DFT results

| Compound | Symmetry | System | Method | Remark | Result | experiment |
|---|---|---|---|---|---|---|
| rhombohedral SrPt12B6 | R-3m | - | r²SCAN | - | formation energy from the elements -0.3 eV per atom | - |
| orthorhombic BaSrMnS3 | Pnma | - | r²SCAN | - | magnetic transition temperature (MFA) 197 K; Weiss temperature θ_W -245 K | - |
| cubic CaLaPdZn | F-43m | - | r²SCAN | - | formation energy from the elements -0.5 eV per atom | - |
| Na2YBiTe4 | P2/m | -1% biaxial strain in the (100) plane | r²SCAN | - | volume per atom 32 Å³/atom | - |
| rhombohedral Y4Zn3Sn | R-3m | - | r²SCAN | - | Sn 5p electron count per atom (filled states) 3.3; DOS-weighted average of E − E_F over occupied Sn 5p states -2.40 eV | - |
| monoclinic Zr2TiNi3PdAs4 | Pm | - | r²SCAN | - | ρλ product along the least favorable axis 192 ×10⁻¹⁶ Ω m² | - |
| Na2AgPSe4 | I-4 | - | r²SCAN+rVV10 shifted to the HSE06 gap | - | long-wavelength refractive index 2.40; electronic dielectric constant 5.74; refractive index at a wavelength of 589 nm 2.61; double refraction at long wavelengths 0.157; birefringence Δn at 589 nm 0.213; direct absorption edge (α = 1 μm⁻¹) 2.08 eV | - |
| tetragonal Mg2SnO4 (magnesium orthostannate) | P4122 | (100) face, outermost layer half a layer of O, subsurface half a layer of Mg, half a layer of O and MgSn | r²SCAN | - | specific surface energy 1.9 J/m² | - |
| monoclinic HfNb11 | C2/m | neutral niobium vacancy (site 3 of 5), 36-atom host supercell, Nb-rich regime | PET-MAD-S 1.6 (machine-learned potential) | - | E_f 2.7 eV | - |
| orthorhombic Be3WN4 | Pmn21 | - | HSE | - | calculated direct gap E_g^dir 4.48 eV | - |
| monoclinic TlMn2Se4 | P2/m | - | r²SCAN+rVV10 | - | average atomic basin volume of thallium from Bader analysis 31.4 Å³; average atomic basin volume of manganese from Bader analysis 10.6 Å³; average atomic basin volume of selenium from Bader analysis 29.5 Å³ | - |
| trigonal Pd3P2S8 (palladium thiophosphate) | P-3m1 | lattice parameters and atomic positions from r2SCAN+rVV10 | B3LYP | - | calculated direct gap E_g^dir 3.13 eV | - |
| orthorhombic Ba3Ti2O7 | Fmm2 | barium vacancy, Wyckoff position 8c at (0, 0.18, 0.0) | r²SCAN with HSE06 band edges | further charges may be stable | (0/-1) acceptor level above the valence band 0.64 eV; (0/-1) acceptor level below the conduction band 3.23 eV; (-1/-2) double acceptor level above the valence band 0.74 eV; (-1/-2) double acceptor level below the conduction band 3.13 eV | - |
| nordenskiöldine (CaSn(BO3)2) | - | oxygen vacancy | HSE | further charges may be stable | (+2/0) transition level above the valence band 3.23 eV; (+2/0) transition level below the conduction band 2.65 eV | - |
| monoclinic MnSnS4 | P2/m | +4.5% [010]/[001] shear strain | MS-PBEl | - | calculated band gap 0.0 eV | - |
| monoclinic Li2SiS3 | Cc | - | GGA-PBEsol | - | min. optical phonon freq. at Γ (imag. as negative) 90.58 cm^-1; orientationally averaged electronic relative permittivity ε_r,∞ 4.471; static refractive index n(0) averaged over directions 2.114 | - |
| triclinic KSnO2 | P-1 | - | r²SCAN | - | O 2p electron count per atom (filled states) 5.1; occupied O 2p band center relative to the valence band maximum -2.42 eV | - |
| hexagonal CsMo3Se3 | P63/m | - | r²SCAN+rVV10 | - | principal component of the electric field gradient at the cesium site 6.52 ×10²¹ V/m²; asymmetry parameter of the electric field gradient at Cs 0.00; absolute value of eQV_zz/h at the cesium nucleus 0.541 MHz; Cs NQR frequency ν_NQR (highest line) 0.116 MHz; principal component of the electric field gradient at the molybdenum site -6.63 ×10²¹ V/m²; asymmetry parameter of the electric field gradient at Mo 0.68 | - |
| orthorhombic NaCdPO4 (sodium cadmium phosphate) | Pnma | - | r²SCAN+SOC | - | energy separation of the spin-split valence bands 0.00 meV; spin-splitting coefficient α_VB 0.00 eV Å; conduction-electron spin splitting 0.00 meV; CB spin-splitting coefficient α 0.00 eV Å | - |
| tetragonal Rh5Zn2GaB2 | P4/mbm | - | r²SCAN | - | average QTAIM charge of Rh -0.42 e; average QTAIM charge of Zn 0.67 e; average QTAIM charge of Ga 0.51 e; average QTAIM charge of B 0.11 e | - |
| triclinic ordered Mg0.75Zn0.25Sn0.5Si0.5O3 | P1 | - | r²SCAN | - | calculated minimum vertical band gap 3.159 eV | - |
| Th7Rh3 | P63mc | - | SCAN | - | formation energy from the elements -0.6 eV per atom | formation enthalpy = -757.3 kJ/mol, or -0.7849 eV/atom (hexagonal, 298 K) |
| HfAlOxNy glass (Hf:Al = 59:41, O:N = 54:46) | - | - | r²SCAN+rVV10 | a learned potential made the glass; this method failed its lab check; its conductivities tend to be low | Allen–Feldman (AF) thermal conductivity at T = 300 K 0.759 W/m-K; thermal diffusivity (300 K) 0.315 mm²/s | - |
| Pb2B2O5 | P1 | - | r²SCAN | signs depend on the cell's orientation | e21 component of the piezoelectric stress tensor 0.20 C/m2; e22 component of the piezoelectric stress tensor -0.07 C/m2; e23 component of the piezoelectric stress tensor 0.03 C/m2; e24 component of the piezoelectric stress tensor -0.02 C/m2; e25 component of the piezoelectric stress tensor 0.03 C/m2; e26 component of the piezoelectric stress tensor -0.24 C/m2 | - |
| film of Sr3GeO (010) on triclinic HfZrO4 (001) [baddeleyite (001)] | - | - | r²SCAN+rVV10 | - | ideal work of separation 1.65 J/m²; smallest cross-interface atomic separation 1.93 Å; interfacial dipole shift -0.99 eV | - |
| trigonal Th2PON | P3m1 | - | r²SCAN shifted to the HSE06 gap | - | calculated offset of the absorption onset above the band gap 0.42 eV; direct absorption edge (α = 10 μm⁻¹) 2.69 eV; direct optical absorption coefficient α at λ = 589 nm 0.00 per μm; ideal PCE at 0.5 μm absorber thickness (direct transitions only) 12.4 % | - |
| trigonal LaYCu2S4 | P-3m1 | - | GGA-PBEsol | - | orientationally averaged electronic relative permittivity ε_r,∞ 5.743; static refractive index n(0) averaged over directions 2.397 | - |
| orthorhombic Ca2SnO4 (calcium orthostannate) | Pbam | tin interstitial | HSE | further charges may be stable | (+1/0) donor level above the valence band 3.48 eV; (+1/0) donor level below the conduction band 1.05 eV; (0/-2) transition level above the valence band 3.89 eV; (0/-2) transition level below the conduction band 0.64 eV | - |
| monoclinic Cu3TaTeSe2S | Cm | - | r²SCAN | - | elastic modulus c46 2.2 GPa | - |
| tetragonal CdAs2 (cadmium diarsenide) | I4122 | - | r²SCAN | - | lattice parameter a 8.053 Å; unit-cell parameter c 4.710 Å; mass per unit volume 5.702 g/cc; ⟨d_NN⟩ 2.537 Å; average nearest-neighbor distance around Cd (CN = 4) 2.724 Å | a = 7.95, c = 4.68 Å (tetragonal), density = 5.8 g/cm³ (directly measured) |
| 3C-SrIrO3 | - | - | r²SCAN | - | net magnetization 0.2 μB/atom | - |
| monoclinic Cu2CdPbSTe3 | Cm | same cell size and shape as Cu2CdGeSTe3 | r²SCAN | - | min. optical phonon freq. at Γ (imag. as negative) 30.77 cm^-1 | - |